Task: estimate the HSE result for Sn$_{\mathrm{Si}}$ in glassy Si-N-O (40 at.% N and 20 at.% O, balance Si) (remark: this method missed its lab check in oxides; a learned potential made the glass).
Answer: standard deviation over sites of the vertical level above valence band (charge -1 to 0) 0.23 eV and standard deviation over sites of the vertical level above valence band (charge -2 to -1) 0.50 eV

Task: estimate the r2SCAN with spin–orbit coupling result for p-type conduction in ZrPbTl$_{2}$S$_{4}$ (C2/c, #15) (remark: The undoped crystal's own electrons and holes change the coefficient by 10 μV/K or more up to 10¹⁸ per cm³ at 900 K, and the second set's often at heavier doping and lower temperature too. Those values hang on the gap, and on giving electrons and holes the same relaxation time. r2SCAN usually makes a gap too narrow. HSE06 gives these bands a gap of 1.19 eV).
Answer: Seebeck coefficient at 600 K (doping 1e+18 per cm³) 474 μV/K, Seebeck coefficient at 600 K (doping 1e+19 per cm³) 280 μV/K, Seebeck coefficient at 600 K (doping 1e+20 per cm³) 120 μV/K and Seebeck coefficient at 600 K (doping 1e+21 per cm³) 57 μV/K

Q: What does r2SCAN+SOC give for Sc$_{5}$LuN$_{6}$ (P-3m1, #164)?
A: The formation energy is -2.17 eV/atom.

Task: estimate the r²SCAN result for Ca$_{2}$SF$_{2}$ (P-3m1, #164).
Answer: vibrational free energy (50 K) 42 meV/atom, vibrational free energy (100 K) 41 meV/atom, vibrational free energy (200 K) 29 meV/atom, vibrational free energy (298 K) 8 meV/atom, vibrational free energy (600 K) -100 meV/atom and vibrational free energy (1000 K) -300 meV/atom

Task: estimate the r²SCAN result for Ru$_{2}$YGe$_{2}$B (P4/mmm, #123) (remark: metallic, and in good metals electrons carry most of the heat).
Answer: bulk over shear modulus 2.07, longitudinal sound speed 5.95 km/s, transverse sound speed 3.23 km/s, mean sound speed 3.60 km/s, Debye temperature 430 K and minimum lattice thermal conductivity 1.1 W/(m K)

Task: estimate the a learned potential result for amorphous Sb21Ge13Te58.1S7.9.
Answer: density 5.514 g/cm³, number density 29.740 atoms/nm³ and mean coordination 2.867

Task: estimate the GW (G₀W₀@r2SCAN) result for Mg$_{2}$TeSe (I-42d, #122).
Answer: theoretical least direct gap 4.10 eV, quasiparticle weight at valence top 0.79, quasiparticle weight at conduction bottom 0.82, theoretical band gap with spin-orbit coupling 3.94 eV and theoretical least direct gap with spin-orbit coupling 3.94 eV

Q: What does GGA-PBEsol give for In5Al2As5P2 (R3m)?
A: The lowest optical phonon at the zone centre (negative if imaginary) is 27.48 cm⁻¹, the mean lattice thermal conductivity at 300 K is 13.92 W/(m K), the lattice thermal conductivity across the c axis at 300 K is 15.85 W/(m K) and the mean lattice thermal conductivity at 300 K with a single isotope of each element is 13.94 W/(m K).

Task: estimate the r²SCAN result for Ag$_{2}$GeTe$_{2}$S (Cmc2$_{1}$, #36) (pressure: 2 GPa) (remark: without LO-TO splitting).
Answer: highest zone-center phonon frequency 330 cm-1

Q: What does r²SCAN give for ZnMgCa$_{4}$ (P4/mmm, #123)?
A: The unscreened plasma energy of free electrons is 4.34 eV, the least unscreened plasma energy over polarisations is 4.13 eV, the lowest plasmon is 9.58 eV, the plasmonic quality −ε1/ε2 at 633 nm is 2.2, the sunlight absorbed by an opaque piece is 27 % and the daylight through a 10 nm film is 60 %.

Q: What does GGA-PBEsol give for Nb$_{4}$Ti (R-3m, #166)?
A: The elastic constant C33 is 220.0 GPa, the elastic constant C44 is 43.07 GPa, the Poisson's ratio (Hill average) is 0.392, the longitudinal speed of sound in a polycrystal is 5.210 km/s, the transverse speed of sound in a polycrystal is 2.193 km/s and the elastic Debye temperature is 285.4 K.

Q: What does GGA-PBEsol give for Ba$_{2}$SH$_{2}$ (P-3m1, #164) (pressure: 1.5 GPa)?
A: The volume is 23.8 Å³/atom.

Task: estimate the r²SCAN result for Na2AsH (I4mm).
Answer: energy above hull 0.0 meV/atom, cohesive energy 2.28 eV/atom and density 2.34 g/cm³

Q: What does r²SCAN give for Sc2PdCu (Fm-3m)?
A: The density is 6.176 g/cm³, the mean distance to the nearest neighbour is 2.831 Å, the lattice constant a is 6.538 Å and the mean distance from the Pd site to its 8 nearest neighbours is 2.831 Å.

Q: What does r2SCAN+rVV10 with HSE06 band edges give for Si on As's site in LaAs2 (P21/c) (site 4e at 0.28 0.62 0.45)?
A: The zero phonon line (electron capture at charge 0) is 0.22 eV, the relaxation energy (electron capture at charge 0) is 0.17 eV, the mean phonon energy (electron capture at charge 0) is 22 meV, the lower bound on the Huang Rhys factor (electron capture at charge 0) is 7.5 and the classical barrier to nonradiative capture (electron capture at charge 0) is 0.00 eV.

Task: estimate the r²SCAN result for neutral V$_{\mathrm{Ge}}$ in copper germanate (R-3, #148) (under germanium-rich conditions).
Answer: unrelaxed formation energy 11.22 eV